DFT results

monoclinic Ga3AlB2P6 (space group Cm, No. 8) | PET-MAD-S 1.6 (machine-learned potential) | unit cell volume (24 atoms) 410.8 Å³
monoclinic Mg2Hg2SeTe3 (space group Pm, No. 6) | vdW-DF3-opt2 | conventional cell volume 264.2 Å³ | number of atoms in the cell 8